Compound; Space group; Case; Functional; Remark; Result
Y2Si4CN6; P21/c; -; DFT (r2SCAN); -; "√⟨u_a²⟩ of Y at 298 K 0.070 Å; rms vibrational amplitude of Y in the b direction at 298 K 0.081 Å; root mean square atomic displacement (Y, ∥ c, 298 K) 0.065 Å; √⟨u_a²⟩ of Si at 298 K 0.053 Å; rms vibrational amplitude of Si in the b direction at 298 K 0.057 Å; root mean square atomic displacement (Si, ∥ c, 298 K) 0.053 Å"
F₈MgSrZn₂; Cmmm; -; DFT (r2SCAN); -; enthalpy of formation -3.24 eV atom⁻¹
CaRh6Sn3Si; P-6m2; -; DFT (r2SCAN); -; Fermi-level density of states g(E_F) in the presence of SOC 0.52 per eV per atom
Au₆PdZn₂; C2/m; -; DFT (r2SCAN); -; "absorption cross section per unit volume of a small sphere in water from 400 to 700 nm 23 μm²/μm³; absorption cross section per unit volume of a small sphere in water from 700 to 1350 nm 3.1 μm²/μm³"
Ag₃CuRu₂; Amm2; (001) biaxial strain, ε = +1.5%; PBEsol+DMFT; -; "maximum PM-phase persistent d-shell moment 0.920 μ_B; largest equal-time local magnetic moment of any d shell 1.762 μ_B; m*/m_band 1.902"
Ti3Ru; Immm; (010) surface; DFT (r2SCAN); -; work function Φ 4.49 eV
PtTeS on MoSTe; -; -; r2SCAN+rVV10 with HSE06 band edges; "unreliable, as it has next to no gap; this method failed a lab check: barrier for holes"; valence-band edge of MoSTe above that of PtTeS 0.845 eV
tetragonal TiAl(110) on an orthorhombic Sr₃Sn₂O₇(100) substrate; -; -; r2SCAN+rVV10; -; "minimum interfacial distance 1.96 Å; dipole-induced potential shift at the interface 3.15 eV"
SrCaPdNiAs4; P1; +0.5% uniaxial strain along [100]; DFT (r2SCAN); -; cell volume per atom 20.5 Å3/atom
Br₅PuTh; P2₁/m; -; r2SCAN+rVV10; -; "occupied Pu 5f band center relative to the Fermi level -1.02 eV; bromine 4p occupation number per atom 5.2; occupied Br 4p band center relative to the Fermi level -5.08 eV"
Si₃Tc₅(111) slab; I4/mcm; -; DFT (r2SCAN); -; work function Φ 4.62 eV
Cu₆LaNi₆; C2/m; neutral missing Cu atom (site 2 of 3), supercell size: 26 atoms, reference: pure elements; DFT-LDA; doubtful: it includes the strain energy of another functional's geometry; formation energy E_f 1.43 eV
MgO₁₀P₂Sb₂; P1; C-on-P substitution (site 1 of 2), on 1 of 6 sublattice sites; hybrid DFT (HSE06); -; "cell length a 5.543 Å; length of lattice vector b 5.328 Å; c-axis length 7.629 Å; mean dopant–neighbour distance over the 4 closest atoms 1.638 Å; lattice volume change on a per-atom basis -5.128 %"
cubic Ag(100) on a monoclinic V₂Se₉(110) substrate; -; -; r2SCAN+rVV10; this method failed a lab check: work of separation; work of separation 1.05 J/m²
AcHS₂; P2₁/c; -; r2SCAN+rVV10; -; "average Bader volume of Ac 25.5 Å³; average Bader volume of H 7.7 Å³; average Bader volume of S 33.3 Å³"
Y3NiZn3; Imm2; -; DFT (r2SCAN); -; cell volume per atom 21.4 Å3/atom
film of cubic FeS₂(100) on cubic BaTe(100); -; -; r2SCAN+rVV10 with HSE06 band edges; -; "valence-band edge of FeS₂ above that of BaTe -1.16 eV; conduction-band edge of FeS₂ above that of BaTe -0.963 eV"
Br₇Mg₂Tl₃; Cmmm; -; r2SCAN+rVV10 shifted to the HSE06 gap; -; "long-wavelength refractive index 2.04; high-frequency dielectric constant ε_∞ 4.18; index of refraction at 589 nm 2.11; optical anisotropy Δn in the long-wavelength limit 0.031; Δn at 589 nm 0.038; Abbe no. 21"
covellite CuS; -; -; r2SCANh; -; net magnetization 0.00 μ_B/atom
Ca3TiTa3N8; R-3m; -; DFT (r2SCAN); -; "real part of the dielectric function at 633 nm 8.1; imaginary part of the dielectric function at 633 nm 0.64"
Cu₃Au(111) in contact with HfO₂(210) (polar orthorhombic hafnia type); -; -; r2SCAN+rVV10 with HSE06 band edges; -; φ_Bn 2.81 eV
cubic PbS(100) on an orthorhombic PbZrO₃(001) substrate; -; -; r2SCAN+rVV10; -; "work of separation 1.27 J/m²; minimum interfacial distance 2.62 Å; dipole-induced potential shift at the interface 0.287 eV"
Cr2Ti3Sn(PO4)6; P1; -; r2SCAN+U; -; "energy above hull (E_hull) 58 meV/atom; ρ 3.43 g/cm^3; formation enthalpy with spin-orbit coupling -2.585 eV atom⁻¹"
LiO₃Pu; Pnma; -; r2SCAN shifted to the HSE06 gap; -; "real part of the refractive index for E ∥ a at 589 nm 2.69; refractive index at 589 nm for light polarized along b 2.65; refractive index at 589 nm for light polarized along c 2.55"